Simulation summary

[PET-OMAD-S (machine-learned potential)] Au3Al [I4/mmm]: unit cell volume (8 atoms) = 130.8 Å³, volume per atom = 16.35 Å³
[r²SCAN] cubic Ru₄AlGe₃ [Im3̄m, no. 229]: unit cell volume = 215.1 Å³, number of formula units Z = 2